Simulation summary

Ta$_{8}$Sn [I4/mmm, no. 139] by r2SCAN → density 15.68 g/cm³, energy above competing phases 60 meV/atom, cohesive energy 7.45 eV/atom, states at Fermi level 0.96 per eV per atom
BaAlGe$_{3}$ [I4mm, no. 107] by PBEsol → density 5.61 g/cm³, energy above competing phases 25 meV/atom, states at Fermi level 0.33 per eV per atom
indium zinc tungsten oxide glass (Zn/(In+Zn+W) = 0.23, W/(In+Zn+W) = 0.13) by r2SCAN+rVV10 (remark: a learned potential made the glass) → density 6.786 g/cm³, Young's modulus 93.948 GPa, mean coordination of the cations 5.336, mean bond length 2.093 Å, formation energy -1.837 eV/atom
BaMgSn [P4/nmm] by rev-vdW-DF2 → density 4.76 g/cm³, energy above competing phases -71 meV/atom, states at Fermi level 0.11 per eV per atom
C2H6Mg [P21/c] by r2SCAN+D3(BJ) → density 1.212 g/cm³, mean distance to the nearest neighbour 1.211 Å, lattice constant a 3.826 Å, lattice constant b 6.240 Å, β of the conventional cell 120.6 °, mean distance from the Mg site to its 2 nearest neighbours 2.150 Å
Fe-Co-P glass (21 at.% Co and 20 at.% P, balance Fe) by r2SCAN (remark: a learned potential made the glass) → density 7.36 g/cm³
Si$_{3}$P$_{2}$S$_{3}$ [Fm$\bar{3}$m, no. 225] by r2SCAN → density 1.75 g/cm³, energy above competing phases 25 meV/atom, cohesive energy 4.18 eV/atom
calcium zirconate (CaZrO$_{3}$) [R$\bar{3}$c, no. 167] by HSE06 → density 4.535 g/cm³, mean distance to the nearest neighbour 2.132 Å, lattice constant a 5.699 Å, lattice constant c 14.01 Å, mean distance from the Ca site to its 3 nearest neighbours 2.309 Å [experimental value: CaZrO3 (perovskite type, Pnma): density 4.621 g/cm³ (X-ray cell volume)]
Se-As-Ge-Ga glass (18 at.% As, 14 at.% Ge and 6 at.% Ga, balance Se) by r2SCAN+rVV10 (remark: a learned potential made the glass) → density 4.348 g/cm³, Young's modulus 17.480 GPa, mean coordination 2.630, mean bond length 2.406 Å, formation energy -0.192 eV/atom
Rh$_{7}$Cd [Fm$\bar{3}$m, no. 225] by r2SCAN → density 12.10 g/cm³, mean distance to the nearest neighbour 2.724 Å, lattice constant a 7.704 Å, mean distance from the Cd site to its 12 nearest neighbours 2.724 Å
Hf$_{2}$VCr$_{3}$ [R$\bar{3}$m, no. 166] by r2SCAN → density 10 g/cm³
ScMgB$_{3}$ [R$\bar{3}$m, no. 166] by r2SCAN+rVV10 → density 3.05 g/cm³, energy above competing phases 7 meV/atom, cohesive energy 5.59 eV/atom, states at Fermi level 0.27 per eV per atom
Ti$_{2}$SiO$_{6}$ [P$\bar{1}$, no. 2] by r2SCAN+rVV10 → density 3.59 g/cm³, energy above competing phases 39 meV/atom, cohesive energy 6.76 eV/atom
Pt2Mo-type VNi$_{2}$ [Immm, no. 71] by r2SCAN → density 8.40 g/cm³, energy above competing phases -11 meV/atom, cohesive energy 4.86 eV/atom, states at Fermi level 0.82 per eV per atom
SrPd$_{2}$F$_{6}$ [C2/m, no. 12] by r2SCAN+rVV10 → density 4.90 g/cm³
CdFe$_{2}$Te$_{4}$ [Pc, no. 7] by r2SCAN → density 5.48 g/cm³, energy above competing phases 89 meV/atom, cohesive energy 2.93 eV/atom
Rh2WO6 [P312] by r2SCAN+U → density 8.46 g/cm³, energy above competing phases 24 meV/atom
MgPd$_{2}$Au [Fm$\bar{3}$m, no. 225] by r2SCAN → density 11.3 g/cm³
A15 Nb$_{3}$Pt [Pm$\bar{3}$n, no. 223] by r2SCAN → density 11.38 g/cm³, energy above competing phases -15 meV/atom, cohesive energy 6.70 eV/atom, states at Fermi level 1.36 per eV per atom [experimental value: density 11.5 g/cm³]
Pt$_{4}$Ag [R$\bar{3}$m, no. 166] by r2SCAN → density 18.94 g/cm³, energy above competing phases 24 meV/atom, cohesive energy 5.13 eV/atom, states at Fermi level 1.24 per eV per atom
RuNb8O9 [Pmmm] by r2SCAN → density 7.39 g/cm³, cohesive energy 6.69 eV/atom, states at Fermi level 0.40 per eV per atom
Ni-Ta-P glass (23 at.% Ta and 5 at.% P, balance Ni) by r2SCAN (remark: a learned potential made the glass) → density 11.593 g/cm³, formation energy -0.205 eV/atom
Sb-Te-Se glass (29 at.% Te and 22 at.% Se, balance Sb) by r2SCAN+rVV10 (remark: a learned potential made the glass) → density 5.743 g/cm³, Young's modulus 21.8 GPa, mean coordination 2.74, mean bond length 2.823 Å, formation energy -0.0450 eV/atom
Ta$_{3}$Re$_{3}$O [Fd$\bar{3}$m, no. 227] by r2SCAN → density 17.79 g/cm³, energy above competing phases 407 meV/atom, cohesive energy 7.64 eV/atom, states at Fermi level 0.90 per eV per atom